DFT results

CaCl₄CsLi (P2₁/m) by r²SCAN+rVV10 -> energy separation between the two highest valence bands 0.18 eV
BaI₄O₁₂Pd (P1) by r2SCAN meta-GGA -> energy separation between the two highest valence bands 0.03 eV